Computed values

formula	symmetry	theory	unit cell volume [Å³]	number of formula units Z
AsGa2P2Sb	Imm2, no. 44	PET-OMat-S (machine-learned potential)	284.4	2
KSe2Y	P-3m1, no. 164	r2SCAN+D3(BJ)	115.5	1